{"formula": "Zr2Fe2GeSi", "sg": "No. 51", "xc": "r2SCAN meta-GGA", "unit cell volume [Å³]": 192.2, "number of formula units Z": 2, "volume per atom [Å³]": 16.02}
{"formula": "LaBiAl2O6", "sg": "No. 121", "xc": "SevenNet-0+D3(BJ) (machine-learned potential)", "cell volume V [Å³]": 215.9, "number of formula units Z": 2, "volume per atom [Å³]": 10.80}
{"formula": "copper gallium selenide", "sg": "No. 194", "xc": "DFT (PBEsol)", "unit cell volume [Å³]": 179.4, "number of formula units Z": 2}
{"formula": "Ag2GeSe2Te", "sg": "No. 36", "xc": "r2SCAN meta-GGA", "unit-cell volume [Å³]": 663.3, "number of formula units Z": 4}
{"formula": "Mn8Ge", "sg": "I4/mmm", "xc": "HSE06 hybrid DFT", "cell volume V (18 atoms) [Å³]": 191.4}
{"formula": "CaSi2Se5", "sg": "No. 64", "xc": "r2SCAN meta-GGA", "cell volume V (64 atoms) [Å³]": 1843, "volume per atom [Å³]": 28.80}
{"formula": "Ca3GaAs3", "sg": "No. 62", "xc": "r2SCAN meta-GGA", "volume of the conventional unit cell [Å³]": 687.4, "number of atoms in the cell": 28}
{"formula": "YV6Sn4", "sg": "No. 166", "xc": "r2SCAN meta-GGA", "volume of the conventional unit cell (hexagonal axes, 33 atoms) [Å³]": 594.7, "volume per atom [Å³]": 18.02}
{"formula": "fcc copper", "xc": "DFT (PBE)", "cell volume [Å³]": 48.22, "number of atoms in the cell": 4, "volume per atom [Å³]": 12.05}
{"formula": "CaGaH5", "sg": "No. 216", "xc": "Hartree-Fock", "volume of the conventional unit cell (28 atoms) [Å³]": 327.4}
{"formula": "TiPd6Sn", "sg": "No. 123", "xc": "r2SCAN meta-GGA", "unit cell volume (8 atoms) [Å³]": 123.0}
{"formula": "ZrO2", "sg": "C2/m", "xc": "r2SCAN meta-GGA", "cell volume V [Å³]": 268.2, "number of atoms in the cell": 18, "volume per atom [Å³]": 14.90}